Computed values

formula; symmetry; functional; result
Heusler TiAlRu2; -; PET-OMAD-S (machine-learned potential); cell volume (Z = 4) 218.0 Å³
Au3In4Sn2; I-4m2; PBEsol; "cell volume 428.0 Å³; number of formula units Z 2"